Simulation summary

With HSE, we obtain for an In-on-Ga substitution paired with a S-on-N substitution (In_Ga–S_N) in α-GaN (remark: shallow levels aren't counted) a most favorable charge state for all E_F from VBM to CBM of 1 e.